## Sr4CdSi7 in P-6m2, spin-orbit: if heavy
anisotropic Eliashberg theory in r2SCAN results
anisotropic Migdal–Eliashberg critical temperature Tc (r²SCAN, SOC-corrected where applicable): 8.0 K